ScInO3 (R3c, no. 161) by PET-OMAD-S (machine-learned potential) -> unit cell volume (hexagonal axes, Z = 6) 365.0 Å³
TaMn3O8 (C2/m, no. 12) by HSE06 -> cell volume (Z = 2) 243.1 Å³
GaInN2 (P3m1, no. 156) by PBEsol+D3 -> cell volume V 53.74 Å³, number of formula units Z 1
Cd2Sn3S5 (C2/m, no. 12) by PET-MAD-S 1.6+D3(BJ) (machine-learned potential) -> unit cell volume 450.5 Å³, number of formula units Z 2
Hg2Cd4S5Te (P3m1, no. 156) by Stillinger-Weber (force field) -> unit cell volume 314.0 Å³, number of atoms in the cell 12
titanium phosphide (P6_3/mmc, no. 194) by PET-OMat-S (machine-learned potential) -> volume of the conventional unit cell 123.9 Å³, number of atoms in the cell 8
Al24HgCa15O52 (R3m, no. 160) by r2SCAN -> cell volume V (hexagonal axes, 276 atoms) 4077 Å³, volume per atom 14.77 Å³
Ti2CrO6 (C2/m, no. 12) by r2SCAN+U+rVV10 -> cell volume V (18 atoms) 189.2 Å³, volume per atom 10.51 Å³
Sn2CaSrO6 (R-3, no. 148) by HSE06 -> unit cell volume (hexagonal axes) 839.4 Å³, number of formula units Z 6
MgScInS4 (P-4m2) by r2SCAN+rVV10 -> unit cell volume (28 atoms) 611.8 Å³
SrWSiN4 (P63) by r2SCAN -> conventional cell volume (Z = 6) 639.2 Å³
SrBaZr2O6 (P4/mmm) by PBEsol -> volume of the unit cell 143.7 Å³, number of formula units Z 1
ZrTa7Co2Ni2 (Cmm2) by r2SCAN -> volume of the conventional unit cell 377.0 Å³, number of atoms in the cell 24
MnEuKO3 (Cmcm, no. 63) by r2SCAN+U -> cell volume V 424.3 Å³, number of formula units Z 4
MnSrBa2S4O2 (I4/mmm, no. 139) by PBEsol -> cell volume V 439.1 Å³, number of atoms in the cell 20
antiperovskite GaFe3N by PBE -> conventional cell volume 54.55 Å³, number of formula units Z 1